Compound & Symmetry & Case & Functional & Computed band-gap energy [eV] & observed \\
\hline
Al$_2$Se$_3$ (aluminum selenide) & Pnma & - & DFT-r2SCAN & 2.77 & Al2Se3 (wurtzite, P63mc): band gap = 3.1 eV (298 K) \\
Sr$_2$YAgSe$_4$ & P2/m & - & r2SCAN+rVV10 & 1.02 & - \\
Ba2YSnO6 & Fm-3m, cubic & - & DFT-HSE06 & 0.00 & - \\
Pt$_2$Bi$_3$Sb & P2$_1$ & - & HSE06 with spin-orbit coupling & 0.00 & - \\
Ba$_2$GaNbO$_6$ & Fm-3m & - & DFT-PBEsol & 3.36 & - \\
RhRuO$_4$ & I4$_1$md & - & DFT-HSE06 & 0.38 & - \\
GeC (germanium carbide) & R-3m & biaxial ε$_∥$ = -1.5%, (10-10) plane & GLLB-SC & 0.88 & - \\
Al$_2$V$_2$O$_7$ & C2/c & - & DFT-HSE06 & 2.52 & - \\
KGaW$_2$O$_8$ & P-3m1 & - & DFT-HSE06 & 6.29 & - \\
SrSbTeO6 & P-31c & - & DFT-HSE06 & 0.90 & - \\
Hf2Zr2O & P-3m1 & - & HISS & 0.00 & - \\
Na$_2$LiAsBr$_6$ & R3 & - & DFT-HSE06 & 4.01 & - \\